Calculated properties

Task: estimate the r2SCAN shifted to the HSE06 gap result for Zr5Ti7O24 in No. 7.
Answer: refractive index at long wavelengths 2.27, electronic permittivity 5.13, refractive index at 589 nm 2.33, birefringence at long wavelengths 0.145, birefringence at 589 nm 0.162 and Abbe number 27